Computed values

We ran r²SCAN on Ti5Fe4Pt (P4/mmm, #123) and found that its computed band gap is 0.00 eV.
When Ti3Ru4Si (R-3m, #166) is calculated with r²SCAN, the interband ε2 (0.5 eV) is 0.62, the interband ε2 (0.75 eV) is 0.22, the interband ε2 (1 eV) is 4.8, the interband ε2 (1.25 eV) is 14, the interband ε2 (1.5 eV) is 25 and the interband ε2 (2 eV) is 40.